According to r2SCAN meta-GGA, GdLiO2 (space group Pnma) has a hole mass (along a) of 3.9 m_e, a hole mass (along b) of 4.1 m_e and a hole mass (along c) of 8.6 m_e.
At the r2SCAN meta-GGA level, CrGdOS2 (space group C2/m) shows a hole mass (along b) of 0.28 m_e, a hole mass (normal to the bc plane) of 0.35 m_e and a hole mass (along c) of 6.5 m_e.
According to r2SCAN meta-GGA, CsLiOs2O8 (space group C2/m) has a hole mass (at 9° from [101]) of 24 m_e and a hole mass (along b) of 25 m_e.
According to r2SCAN+U, LaMnSbO6 (space group P312) has a hole mass (in the ab plane) of 9.5 m_e and a hole mass (along c) of 4.1 m_e.